Simulation summary

rhombohedral Zr3NbC4 (space group R-3m), Pb at infinite dilution; r²SCAN; solution energy of Pb relative to its pure element 5.77 eV; solution enthalpy ΔH_sol of Pb at the solid solubility limit 5.77 eV; V(cell with one Pb solute) − V(pristine cell) 4.4 Å³